First-principles data

[r2SCAN+U] Mg8Mo16O31N [#8] (remark: the magnetic order is undecided): net magnetisation = 1.00 μB per formula unit
[r2SCAN meta-GGA] AcBiF6 [#200]: net magnetisation = 0.00 μB per formula unit
[r2SCAN meta-GGA] MnFe5Al4 [#12]: net magnetisation = 0.00 μB per formula unit
[r2SCAN meta-GGA] BeSe [P63/mmc]: net magnetisation = 0.00 μB per formula unit